YKFr2I6 (space group Fm-3m, #225); r2SCAN+rVV10; occupation n_3p per K atom 6.0; K 3p-band center vs. VBM (occupied states) -12.60 eV; occupation n_4d per Y atom 1.8; occupation n_5p per I atom 5.5; I 5p-band center vs. VBM (occupied states) -1.06 eV
SnGe2Si (space group I-42d); DFT (r2SCAN); rms thermal displacement of Sn atoms parallel to c at 298 K 0.093 Å; 298 K rms displacement ⟨u_⊥c²⟩^(1/2) of tin atoms 0.091 Å; rms thermal displacement of Ge atoms parallel to c at 298 K 0.088 Å; 298 K rms displacement ⟨u_⊥c²⟩^(1/2) of germanium atoms 0.089 Å; rms thermal displacement of Si atoms parallel to c at 298 K 0.085 Å; 298 K rms displacement ⟨u_⊥c²⟩^(1/2) of silicon atoms 0.088 Å
Sc2CuAu (space group Fm-3m), (100) surface, ending in CuAu over 2 Sc; DFT (r2SCAN); work function Φ 4.41 eV
PtPdF5 (space group C2/c, #15); DFT (r2SCAN); mean net atomic charge of Pd from Bader analysis 1.50 e; mean net atomic charge of Pt from Bader analysis 1.37 e; mean net atomic charge of F from Bader analysis -0.57 e